## ScCo6Ge4Si2 in P6/mmm
r2SCAN results
calculated band gap: 0.00 eV

## YZr5N8 in Pmn21, neutral V(N)
r2SCAN results
net magnetic moment of the vacancy supercell relative to the pristine supercell: 0.99 μ_B